Simulation summary

Within r²SCAN+U+rVV10, Cu$_{2}$GeF$_{8}$ in C2/m is found to have an energy above the hull (EAH) of 86 meV atom⁻¹ and a ρ of 4.60 g/cc.

Ag2Co3F8 in C2/m was studied in r²SCAN+U, where its energy above the hull (EAH) equals 62 meV atom⁻¹ and its ρ equals 4.98 g/cc.

In the lab, NiTiO3 (R-3) shows a density of 5.08 g/cm³. Within r²SCAN+U, nickel titanium oxide (NiTiO$_{3}$) in P1 is found to have an energy above the hull (EAH) of 18 meV atom⁻¹ and a ρ of 5.07 g/cc.

Sr$_{2}$CuAs$_{2}$O$_{8}$ in C2/m was studied in r2SCAN, where its energy above the hull (EAH) equals 8 meV atom⁻¹, its cohesive energy E$_{c}$ equals 4.80 eV atom⁻¹ and its ρ equals 4.29 g/cc.

MgBaRb$_{2}$F$_{6}$ in P2$_{1}$/c was studied in r2SCAN, where its energy above the hull (EAH) equals 70 meV atom⁻¹, its cohesive energy E$_{c}$ equals 4.59 eV atom⁻¹ and its ρ equals 4.14 g/cc.

CrInSe$_{3}$ in P2$_{1}$/m was studied in r²SCAN+rVV10, where its energy above the hull (EAH) equals 46 meV atom⁻¹, its cohesive energy E$_{c}$ equals 3.61 eV atom⁻¹ and its ρ equals 5.79 g/cc.

Within r²SCAN+rVV10, TlYSiS4 in P21/m is found to have an energy above the hull (EAH) of 5 meV atom⁻¹, a cohesive energy E$_{c}$ of 4.76 eV atom⁻¹, a ρ of 4.44 g/cc and a SOC-corrected formation energy of -1.336 eV atom⁻¹.

Within r²SCAN+rVV10, CuKCsCl$_{4}$ in P2$_{1}$/m is found to have an energy above the hull (EAH) of 33 meV atom⁻¹, a cohesive energy E$_{c}$ of 3.26 eV atom⁻¹ and a ρ of 3.12 g/cc.

C$_{12}$H$_{8}$MnN$_{6}$O$_{5}$ in P-1 was studied in r²SCAN+rVV10, where its energy above the hull (EAH) equals 229 meV atom⁻¹, its cohesive energy E$_{c}$ equals 5.27 eV atom⁻¹ and its ρ equals 1.96 g/cc.

V$_{3}$Sr$_{5}$O$_{12}$Br in P6$_{3}$/m was studied in r2SCAN, where its energy above the hull (EAH) equals 0.0 meV atom⁻¹, its cohesive energy E$_{c}$ equals 5.89 eV atom⁻¹ and its ρ equals 4.25 g/cc.

Nb$_{7}$LaO$_{12}$ in P2$_{1}$/c was studied in r2SCAN, where its energy above the hull (EAH) equals 0.0 meV atom⁻¹, its cohesive energy E$_{c}$ equals 6.95 eV atom⁻¹ and its ρ equals 6.53 g/cc.

Within r²SCAN+rVV10, Sr6AsN2Cl3 in C2/m is found to have an energy above the hull (EAH) of 49 meV atom⁻¹, a cohesive energy E$_{c}$ of 4.14 eV atom⁻¹ and a ρ of 4.01 g/cc.

Sr$_{2}$NO$_{6}$H$_{3}$ in P-62m was studied in r2SCAN, where its energy above the hull (EAH) equals 0.0 meV atom⁻¹, its cohesive energy E$_{c}$ equals 4.40 eV atom⁻¹ and its ρ equals 3.57 g/cc.

Within r²SCAN+rVV10, Sn$_{3}$Na$_{2}$Br$_{8}$ in C2/m is found to have an energy above the hull (EAH) of 52 meV atom⁻¹, a cohesive energy E$_{c}$ of 2.96 eV atom⁻¹, a ρ of 4.09 g/cc and a SOC-corrected formation energy of -1.069 eV atom⁻¹.

Within r2SCAN, strontium nitride fluoride (Sr$_{2}$NF) in R3m is found to have an energy above the hull (EAH) of 60 meV atom⁻¹, a cohesive energy E$_{c}$ of 4.33 eV atom⁻¹ and a ρ of 4.54 g/cc.

Within r²SCAN+U+rVV10, VPb$_{3}$Cl$_{8}$ in C222 is found to have an energy above the hull (EAH) of 102 meV atom⁻¹, a ρ of 4.22 g/cc and a SOC-corrected formation energy of -1.268 eV atom⁻¹.

NaSrI2Br in P21/m was studied in r²SCAN+rVV10, where its energy above the hull (EAH) equals 62 meV atom⁻¹, its cohesive energy E$_{c}$ equals 3.35 eV atom⁻¹, its ρ equals 3.79 g/cc and its SOC-corrected formation energy equals -1.842 eV atom⁻¹.

ThCdRb$_{2}$Se$_{4}$ in P2/m was studied in r²SCAN+rVV10, where its energy above the hull (EAH) equals 40 meV atom⁻¹, its cohesive energy E$_{c}$ equals 4.03 eV atom⁻¹, its ρ equals 5.58 g/cc and its SOC-corrected formation energy equals -1.512 eV atom⁻¹.

Within r2SCAN, UPbNa$_{2}$O$_{6}$ in R3 is found to have an energy above the hull (EAH) of 27 meV atom⁻¹, a cohesive energy E$_{c}$ of 4.98 eV atom⁻¹, a ρ of 7.07 g/cc and a SOC-corrected formation energy of -2.234 eV atom⁻¹.

Within r2SCAN, LuRb$_{3}$Sb$_{2}$O$_{6}$ in P-3m1 is found to have an energy above the hull (EAH) of 0.0 meV atom⁻¹, a cohesive energy E$_{c}$ of 4.53 eV atom⁻¹, a ρ of 5.39 g/cc and a SOC-corrected formation energy of -2.135 eV atom⁻¹.

Within r²SCAN+U, CrAgLi$_{2}$Cl$_{6}$ in R3 is found to have an energy above the hull (EAH) of 20 meV atom⁻¹ and a ρ of 3.16 g/cc.

Within r2SCAN, Zr$_{2}$Y$_{2}$O$_{5}$Se$_{2}$ in I4/mmm is found to have an energy above the hull (EAH) of 43 meV atom⁻¹, a cohesive energy E$_{c}$ of 6.81 eV atom⁻¹ and a ρ of 5.18 g/cc.

Within r2SCAN, CuRb$_{3}$O$_{3}$ in P-1 is found to have an energy above the hull (EAH) of 0.0 meV atom⁻¹, a cohesive energy E$_{c}$ of 3.26 eV atom⁻¹ and a ρ of 4.51 g/cc.

Within r²SCAN+rVV10, SrCaHgP2 in Cmc21 is found to have an energy above the hull (EAH) of 0.0 meV atom⁻¹, a cohesive energy E$_{c}$ of 3.43 eV atom⁻¹, a ρ of 5.30 g/cc and a SOC-corrected formation energy of -1.053 eV atom⁻¹.